First-principles data

* MgCd2TeO6 (Fm-3m): DFT-r2SCAN unit cell volume (40 atoms) 466.7 Å³, volume per atom 11.67 Å³
* BaCaTe2 (P63/mmc): PBEsol+D3(BJ) unit cell volume (8 atoms) 276.9 Å³, volume per atom 34.62 Å³
* TiN: r²SCAN+rVV10 unit cell volume 75.41 Å³, number of formula units Z 4, volume per atom 9.426 Å³
* BaYAlTiO6 (Pc): MS2 unit cell volume 228.0 Å³, number of atoms in the cell 20, volume per atom 11.40 Å³
* Rb3NbS4 (I-42m): MACE-MPA-0+D3(BJ) (machine-learned potential) unit cell volume 623.5 Å³, number of formula units Z 2
* LiCrO2 (Pmmn): r²SCAN+U unit cell volume 69.92 Å³, number of formula units Z 2
* YMoB4 (Pbam): DFT-r2SCAN unit cell volume (Z = 4) 253.9 Å³
* 4H-Ag: EAM (force field) unit cell volume (4 atoms) 68.64 Å³